Computed values

Crystal & Symmetry & System & Functional & Remark & Result \\
\hline
Li3Mg2NbO6 & Fddd & - & HSE06 hybrid DFT & - & ΔH_f -2.6 eV per atom \\
hexagonal Ga₅Zn₃Ba₄ & P6̄m2, no. 187 & - & r2SCAN meta-GGA & - & μ_0M 0.004 T; spin polarisation P(E_F) -8 % \\
orthorhombic Cu₄Ge₂Se₃S₃ & Pmm2, no. 25 & ordered Pmm2 structure with 56% unlike-atom pairs & HSE06 hybrid DFT & doubtful & calculated E_g 0.3 eV \\
Hf6InSb2 & P-62m & - & r2SCAN meta-GGA & - & optical dielectric constant (real part, 633 nm) -0.16; imaginary part of the dielectric function at 633 nm 24 \\
monoclinic Hf₈C₃N₂ & C2/m, no. 12 & - & r2SCAN meta-GGA & - & C_abs/V of a small sphere in water (400–700 nm) 17 μm²/μm³; C_abs/V of a small sphere in water (700–1350 nm) 6.4 μm²/μm³ \\
InP (100) grown on CdSnAs₂ (100), fit 3 & - & - & r2SCAN+rVV10 & - & ideal work of adhesion 1.82 J m-2; d_min across the interface 2.56 angstrom \\
orthorhombic Bi₂InSr₂ & Cmc2₁, no. 36 & - & r2SCAN+rVV10 & - & modulus of rigidity (G) 15.6 GPa; Young's modulus E 39.7 GPa; Poisson's ratio (μ) 0.27; density ρ 6.63 g cm⁻³; hydrostatic bulk modulus 26.5 GPa; elastic anisotropy index Aᵁ 0.57 \\
monoclinic Ta₂TiIn₂Se₆ & C2/m, no. 12 & - & r2SCAN+rVV10 & - & ε″ (interband, 0.5 eV) 27; ε″ (interband, 0.75 eV) 14; ε″ (interband, 1 eV) 11; ε″ (interband, 1.25 eV) 11; ε″ (interband, 1.5 eV) 11; ε″ (interband, 2 eV) 11 \\
tetragonal CuPd₄La₂As₃ & P4̄m2, no. 115 & - & r2SCAN meta-GGA & - & PDOS(E_F) of lanthanum 5d orbitals per eV per atom of La 0.42; PDOS(E_F) of lanthanum 4f orbitals per eV per atom of La 0.086; PDOS(E_F) of palladium 4d orbitals per eV per atom of Pd 0.25; PDOS(E_F) of copper 3d orbitals per eV per atom of Cu 0.088; PDOS(E_F) of arsenic 4s orbitals per eV per atom of As 0.022; PDOS(E_F) of arsenic 4p orbitals per eV per atom of As 0.34 \\
orthorhombic La₅Si₃N₉ & Cmce, no. 64 & (001) surface, top layer a half-occupied layer of La₂N₄, then Si, from the bulk band edges & HSE06 hybrid DFT & - & CBM depth below vacuum 1.6 eV \\
orthorhombic Sn₅GaNiY₂ & Amm2, no. 38 & - & r2SCAN meta-GGA & - & average volume per atom 24 Å³ per atom \\
monoclinic Nb₂Bi₅O₁₂ & C2/m, no. 12 & - & r2SCAN shifted to the HSE06 gap & - & static index of refraction (electronic only) 2.56; ε_∞ 6.54; refractive index at 589 nm 2.40; birefringence Δn at long wavelengths 0.109; birefringence (λ = 589 nm) 1.069; optical absorption edge at 1 μm⁻¹ (direct transitions only) 1.75 eV \\
rhombohedral Cr₃CoLi₃O₈ & R3̄m, no. 166 & - & r2SCAN+U & - & in-plane electron effective mass m*_ab 1.8 m_0; electron effective mass along the c axis 2.5 m_0 \\
monoclinic Ag₂InYBa₂S₂Se₄ & C2/m, no. 12 & uniaxial ε_[100] = +1.5%, ε_⊥ = 0 & HSE06 hybrid DFT & - & calculated E_g^dir 1.382 eV; hole effective mass (harmonic mean over directions) 0.478 m_0; strain energy 1.206 meV/atom; uniaxial stress σ (positive in tension) 0.993 GPa \\
monoclinic W₂BiNaSe₈ & C2/m, no. 12 & - & DFT (PBEsol) & - & calculated E_g 0.0 eV \\
orthorhombic Cu₄AgF₇ & Imm2, no. 44 & - & r2SCAN meta-GGA & - & vibrational Helmholtz free energy at 50 K 41 meV/atom; vibrational Helmholtz free energy at 100 K 37 meV/atom; vibrational Helmholtz free energy at 200 K 19 meV/atom; vibrational Helmholtz free energy at 298 K -8 meV/atom; vibrational Helmholtz free energy at 600 K -133 meV/atom; vibrational Helmholtz free energy at 1000 K -356 meV/atom \\